Calculated properties

ZrWRe₂N₆ (space group Cmcm, orthorhombic) (temperature: 300) was studied in Boltzmann equation in the hybrid HSE06 (remark: k-mesh untested), where its mean lattice thermal conductivity at 300 K by the Boltzmann equation in HSE06 equals 35.00 W/(m K), its lattice thermal conductivity in its worst direction at 300 K by the Boltzmann equation in HSE06 equals 11.40 W/(m K) and its ratio of the best direction's lattice thermal conductivity to the worst's at 300 K by the Boltzmann equation in HSE06 equals 4.26.